crystal  symmetry  case  theory  remark  result
Ca2Si9B36C  Cm  -  r2SCAN  -  rms vibrational amplitude of calcium along a single axis at T = 0 K 0.047 Å; rms vibrational amplitude of silicon along a single axis at T = 0 K 0.044 Å; rms vibrational amplitude of boron along a single axis at T = 0 K 0.052 Å; rms vibrational amplitude of carbon along a single axis at T = 0 K 0.048 Å
monoclinic La4RhAg  No. 15  -  r2SCAN  -  average volume per atom 30.0 Å³/atom
SrSi2-type BaSi2  -  -2% isotropic strain within the (111) plane  MACE-MPA-0 (machine-learned potential)  -  lowest Γ-point phonon frequency excluding acoustic modes (imaginary reported as negative) 68.03 cm^-1
tetragonal La2Pd4Zn3Al  No. 115  -  r2SCAN  -  La 5d partial density of states at the Fermi level per eV per La atom 0.97; La 4f partial density of states at the Fermi level per eV per La atom 0.10; Pd 4d partial density of states at the Fermi level per eV per Pd atom 0.18; Zn 3d partial density of states at the Fermi level per eV per Zn atom 0.009; Al 3p partial density of states at the Fermi level per eV per Al atom 0.78
Nd3BaN  Pm-3m  -  HSE06  -  magnetization M 2.21 μB per atom
monoclinic CsRb2AsF6  No. 14  -  HSE06  -  calculated direct band gap 5.88 eV; calculated band gap including spin-orbit coupling 5.83 eV
orthorhombic W2Ir3Co3  No. 38  -  r2SCAN  -  electronic density of states near the Fermi level (within about 0.4 eV) 0.537 states/eV per atom; spin polarization P close to the Fermi level 7.81 %; maximum local spin moment 1.308 μ_B
trigonal Zr5SnB8Bi  No. 156  -  r2SCAN+rVV10  -  average volume per atom 13.5 Å³/atom
monoclinic V5Te8(20-1)  No. 12  outermost layer half a layer of V, subsurface Te  r2SCAN+rVV10  -  shift of the outer V atoms toward the vacuum, relative to the slab midplane -0.44 Å
MnFeZn4  Immm  -  r2SCAN  -  average volume per atom 13.6 Å³/atom
BaMg3Ge2  C2/m  -  r2SCAN  -  DOS at the Fermi level 0.32 per eV per atom
MgHf2ZrN4  I4/mmm  -  r2SCAN  -  ρ 9.65 g/cc; energy relative to competing phases 18 meV per atom; atomisation energy per atom 6.75 eV atom⁻¹; D(E_F) 0.20 per eV per atom
MgSc3Cu2  P4/mmm  on the lattice of MgSc3Ru2  PBEsol  -  ρ_0λ along c 17.38 10⁻¹⁶ Ω m²
Pb3Cl4Br2  P-3m1  -  rev-vdW-DF2  -  average volume per atom 30.0 Å³/atom
monoclinic Sr2Ga2Al2TeS7  No. 8  -1.2% [100] uniaxial strain  r2SCAN  -  lowest Γ-point phonon frequency excluding acoustic modes (imaginary reported as negative) 49.14 cm^-1; mean high-frequency relative permittivity 4.780; directionally averaged long-wavelength refractive index 2.186
orthorhombic B2CN  No. 38  -  r2SCAN  -  magnetization M 0.00 μB per atom
tetragonal Ti2MoIr2CoAl2  No. 115  -  MACE-MPA-0 (machine-learned potential)  -  bulk modulus B 219 GPa
orthorhombic WCrRhIr  No. 47  -  r2SCAN+SOC  -  chromium orbital moment m_orb for S ∥ c -0.010 μ_B; Cr orbital moment for magnetization along the b axis 0.005 μ_B
GaAlB2As4  Cm  -  PET-MAD-S 1.6 (machine-learned potential)  -  elastic Debye temperature θ_D 475.0 K
CsK4AgP2  P63/mmc  -  r2SCAN+rVV10  -  distance to the convex hull 8 meV per atom; atomisation energy per atom 2.23 eV atom⁻¹; ρ 2.84 g/cc
inverse spinel Mg2SnO4  Imma  Mg on Sn's site  r2SCAN with HSE06 band edges  further charges may be stable  photoluminescence linewidth at 300 K for recombination of a conduction-band electron with the defect in charge state -1 0.53 eV
tetragonal Al3NP2  No. 115  +1.5% [001] uniaxial strain  PBEsol  -  lowest Γ-point phonon frequency excluding acoustic modes (imaginary reported as negative) 91.56 cm^-1; Tr(κ_L)/3 at 300 K 26.53 W/m·K; phonon thermal conductivity κ_ph in the plane normal to c at 300 K 31.07 W/m·K; κ_L along the c axis at 300 K 17.44 W/m·K; mean phonon thermal conductivity κ_ph at 300 K, excluding phonon-isotope scattering 26.53 W/m·K
tetragonal ScPdIn2  No. 139  -  r2SCAN  -  spectral width of the hyperbolic regime 0.00 eV; interband ε_2 averaged over 800–2500 nm 42
Ga7AlO12  P-1  interstitial H  DD-RSH-CAM  -  transition level (1+/1-) above E_v 5.50 eV; transition level (1+/1-) below E_c 0.45 eV
monoclinic Sr3Au2Sn4  No. 12  -  r2SCAN  -  modulus of rigidity (G) 25.9 GPa; modulus of elasticity 66.2 GPa; Poisson's ratio (μ) 0.28; ρ 7.25 g/cc; inverse volume compressibility 46.9 GPa; universal anisotropy index A^U 0.55
orthorhombic Nb5B2S2  No. 64  -  r2SCAN  -  L* (CIELAB colour) 76; color coordinate a* 2; CIELAB b* -1; C* 2
Mn7Sb(PO4)12  P1  121Sb Mössbauer spectrum  r2SCAN  -  Sb isomer shift δ (vs. InSb) 10.27 mm/s; signed quadrupole coupling constant (QCC) of Sb -1.29 mm/s; antimony electric field gradient (V_zz) 2.94 ×10²¹ V/m²; asymmetry parameter of the electric field gradient at Sb 0.12
monoclinic CsNpI4  No. 15  -  r2SCAN+U  -  occupied I 5p band center relative to the valence band maximum -1.68 eV
monoclinic Zr2CO  No. 15  He interstitial (He_{i})  r2SCAN  -  difference in total cell magnetic moment (with minus without one interstitial He atom) 0.00 μ_B
orthorhombic ZnHfO3  No. 38  -  SOGGA  -  average volume per atom 16.7 Å³/atom
tetragonal CsRbNa2SeTe  No. 99  -  DD-r2SCANH  -  calculated band gap E_g 3.85 eV
monoclinic BaMn3O6  No. 12  -  r2SCAN+U  -  11 component of the elastic stiffness tensor in Voigt notation 191 GPa; 12 component of the elastic stiffness tensor in Voigt notation 83.5 GPa; 13 component of the elastic stiffness tensor in Voigt notation 66.7 GPa; 22 component of the elastic stiffness tensor in Voigt notation 233 GPa; 23 component of the elastic stiffness tensor in Voigt notation 94.5 GPa; 33 component of the elastic stiffness tensor in Voigt notation 319 GPa